Computed values

When LiAlSiS4 (I-4) is calculated with r²SCAN, the total spin moment is 0.00 μB per formula unit.